Task: estimate the r2SCAN result for SnGeS2 (Pmm2).
Answer: C_abs/V of a small sphere in water (400–700 nm) 8.1 μm²/μm³ and C_abs/V of a small sphere in water (700–1350 nm) 2.1 μm²/μm³

Q: What does r2SCAN give for hexagonal Pt2Te (P63/mmc, #194)?
A: The C_abs/V of a small sphere in water (400–700 nm) is 15 μm²/μm³ and the C_abs/V of a small sphere in water (700–1350 nm) is 4.1 μm²/μm³.

Task: estimate the r2SCAN result for tetragonal Y2TiRh4As3 (P-4m2, #115).
Answer: C_abs/V of a small sphere in water (400–700 nm) 12 μm²/μm³ and C_abs/V of a small sphere in water (700–1350 nm) 4.8 μm²/μm³

Task: estimate the r2SCAN result for orthorhombic Pr3Zn11 (Immm, #71).
Answer: C_abs/V of a small sphere in water (400–700 nm) 14 μm²/μm³ and C_abs/V of a small sphere in water (700–1350 nm) 4.5 μm²/μm³